- rhombohedral Na₃Tl₃VBr₈ (space group No. 166): r²SCAN+U+rVV10 shifted to the HSE06 gap refractive index at long wavelengths 1.91, electronic permittivity 3.64, refractive index at 589 nm 1.96, birefringence at long wavelengths 0.092, birefringence at 589 nm 0.106, Abbe number 22
- tetragonal Cs₂HgCl₂F₂ (space group No. 139): r²SCAN+rVV10 shifted to the HSE06 gap refractive index at long wavelengths 1.70, electronic permittivity 2.90, refractive index at 589 nm 1.73, birefringence at long wavelengths 0.105, birefringence at 589 nm 0.115, Abbe number 36
- Cs2UAs2S6 (space group C2/m): r²SCAN+rVV10 shifted to the HSE06 gap refractive index at long wavelengths 2.37, electronic permittivity 5.60, refractive index at 589 nm 2.94, birefringence at long wavelengths 0.256, birefringence at 589 nm 0.810, onset of direct absorption at 1 per μm 2.06 eV
- tetragonal BaPd₂S₃ (space group No. 92): r²SCAN shifted to the HSE06 gap refractive index at long wavelengths 2.73, electronic permittivity 7.48, refractive index at 589 nm 3.16, birefringence at long wavelengths 0.398, birefringence at 589 nm 0.745, onset of direct absorption at 1 per μm 2.26 eV
- Bi2Te3 (space group C2/m): r²SCAN shifted to the HSE06 gap+SOC refractive index at long wavelengths 5.39, electronic permittivity 29.1, refractive index at 589 nm 4.67, birefringence at long wavelengths 1.064, birefringence at 589 nm 1.278, onset of direct absorption at 1 per μm 0.45 eV [observed: Bi2Te3 (R-3m): refractive index 9 (at 15000 nm), electronic permittivity 85 (in the basal plane)]
- rhombohedral Rb₃PaPu₃S₈ (space group No. 166): r²SCAN+rVV10 shifted to the HSE06 gap refractive index at long wavelengths 2.28, electronic permittivity 5.19, refractive index at 589 nm 2.10, birefringence at long wavelengths 0.379, birefringence at 589 nm 0.105, onset of direct absorption at 1 per μm 1.63 eV
- Li4Sr3Sn2N6 (space group C2/m): r²SCAN shifted to the HSE06 gap refractive index at long wavelengths 2.29, electronic permittivity 5.25, refractive index at 589 nm 2.44, birefringence at long wavelengths 0.125, birefringence at 589 nm 0.155, onset of direct absorption at 1 per μm 2.63 eV
- monoclinic Cs₃Ca₂PaSe₆ (space group No. 12): r²SCAN+rVV10 shifted to the HSE06 gap refractive index at long wavelengths 2.18, electronic permittivity 4.76, refractive index at 589 nm 2.30, birefringence at long wavelengths 0.033, birefringence at 589 nm 0.051, Abbe number 12
- orthorhombic C₈H₁₆CuIN₂ (space group No. 20): r²SCAN+rVV10 shifted to the HSE06 gap refractive index at long wavelengths 1.68, electronic permittivity 2.81, refractive index at 589 nm 1.70, birefringence at long wavelengths 0.072, birefringence at 589 nm 0.082, Abbe number 40
- orthorhombic TlP₄N₇ (space group No. 31): r²SCAN shifted to the HSE06 gap refractive index at long wavelengths 2.13, electronic permittivity 4.55, refractive index at 589 nm 2.18, birefringence at long wavelengths 0.045, birefringence at 589 nm 0.051, Abbe number 34
- BaMn2Bi2 (space group I4/mmm): r²SCAN+rVV10 shifted to the HSE06 gap refractive index at long wavelengths 3.76, electronic permittivity 14.1, refractive index at 589 nm 4.54, birefringence at long wavelengths 0.288, birefringence at 589 nm 0.949, onset of direct absorption at 1 per μm 1.04 eV
- rhombohedral LiAl₂SbO₆ (space group No. 146): r²SCAN shifted to the HSE06 gap refractive index at long wavelengths 1.80, electronic permittivity 3.25, refractive index at 589 nm 1.82, birefringence at long wavelengths 0.033, birefringence at 589 nm 0.036, Abbe number 54